Crystal; Symmetry; System; Theory; Result
BaCaPd2Al4; Amm2; -; DFT-r2SCAN; volume 22.7 A^3/atom
tetragonal manganese disilicide; P4/mmm, tetragonal; -; DFT-r2SCAN; "manganese electric field gradient (Vzz) -0.44 ×10²¹ V/m²; (Vxx − Vyy)/Vzz at the Mn site 0.00; absolute value of the nuclear quadrupole coupling constant of manganese 3.49 MHz; highest NQR transition frequency for Mn 1.05 MHz; silicon electric field gradient (Vzz) -2.90 ×10²¹ V/m²; (Vxx − Vyy)/Vzz at the Si site 0.00"
orthorhombic ReWMoVSe8; Pmm2, orthorhombic; -; vdW-DF; calculated energy band gap 0.00 eV
rhombohedral Zn15Mn2Y2; R-3m, rhombohedral; -; DFT-r2SCAN; calculated energy band gap 0.00 eV
monoclinic Al2CaSr2As4; C2/m, monoclinic; holes; HSE06+SOC; "absolute Seebeck coefficient S(T = 600 K) at doping level N = 1e+18 cm⁻³ 600 uV/K; absolute Seebeck coefficient S(T = 600 K) at doping level N = 1e+19 cm⁻³ 404 uV/K; absolute Seebeck coefficient S(T = 600 K) at doping level N = 1e+20 cm⁻³ 216 uV/K; absolute Seebeck coefficient S(T = 600 K) at doping level N = 1e+21 cm⁻³ 68 uV/K"
monoclinic UTl2F7; C2/c, monoclinic; -; DFT-HSE06; calculated energy band gap 3.66 eV
orthorhombic Mn2ScCP; Cmcm, orthorhombic; -; DFT-r2SCAN; "real part ε1 of the complex permittivity for 633 nm light 1.7; imaginary dielectric function ε2(633 nm) 22"
orthorhombic BSeF; Amm2, orthorhombic; using the BSF cell parameters; HSE06+D3; lowest zone-centre optic mode frequency (negative when imaginary) 82.20 cm⁻¹